Calculated properties

At the r2SCAN+rVV10 level, Y3GeTe2 (space group Immm) shows a K0 of 67 GPa. At the r2SCAN+rVV10 level, Y3ZnTe2 (yttrium zinc telluride) (space group Immm) shows a K0 of 63 GPa. According to DFT-r2SCAN, Mg2Se3O8 (space group C2/c) has a K0 of 42 GPa. According to DFT-r2SCAN, Nb3AsTe3 (space group P63/m) has a K0 of 72 GPa.